{"formula": "Cs2MoOF5", "sg": "I4mm", "xc": "PBEsol+SOC", "remark": "another spin order may be lower", "magnetic moment [μB per formula unit]": 1.00}
{"formula": "Tm3CuGeS7", "sg": "P63", "xc": "r2SCAN", "remark": "4f moments left out", "magnetic moment [μB per formula unit]": 0.00}
{"formula": "NiAuCo3In", "sg": "P-6m2", "xc": "TM", "remark": "another spin order may be lower", "magnetic moment [μB per formula unit]": 5.29}
{"formula": "orthorhombic Sb4O5", "sg": "Imm2", "xc": "r2SCAN", "magnetic moment [μB per formula unit]": 0.00}
{"formula": "Gd4CO4", "sg": "R-3m", "xc": "PBE", "magnetic moment [μB per formula unit]": 0.00}
{"formula": "orthorhombic In2MnSbO8", "sg": "Cmmm", "xc": "r2SCAN+U", "magnetic moment [μB per formula unit]": 2.00}
{"formula": "hexagonal Mo2Te3", "sg": "P63/mcm", "xc": "r2SCAN+rVV10", "magnetic moment [μB per formula unit]": 0.00}
{"formula": "cubic CrS2", "sg": "Fd-3m", "xc": "rev-vdW-DF2", "magnetic moment [μB per formula unit]": 2.02}
{"formula": "triclinic Rb4Ge2Sb2OS7I2", "sg": "P1", "xc": "r2SCAN+rVV10", "magnetic moment [μB per formula unit]": 0.00}
{"formula": "tetragonal MnCsAs", "sg": "P4/nmm", "xc": "PBE", "magnetic moment [μB per formula unit]": 0.00}
{"formula": "maricite-type MnNaPO4", "xc": "r2SCAN", "remark": "not the ground state", "magnetic moment [μB per formula unit]": 5.00}
{"formula": "orthorhombic Ni2Fe3", "sg": "Pmna", "xc": "LDA", "magnetic moment [μB per formula unit]": 9.02}
{"formula": "tetragonal MoAg2MgSe4", "sg": "I-4", "xc": "PBEsol", "remark": "not the ground state", "magnetic moment [μB per formula unit]": 1.94}
{"formula": "triclinic InZn3AgS5", "sg": "P1", "xc": "r2SCAN", "magnetic moment [μB per formula unit]": 0.00}
{"formula": "monoclinic FeCaOSe", "sg": "P21", "xc": "PBEsol", "magnetic moment [μB per formula unit]": 0.00}
{"formula": "AlH3", "sg": "Fd-3m", "xc": "HSE06", "magnetic moment [μB per formula unit]": 0.00}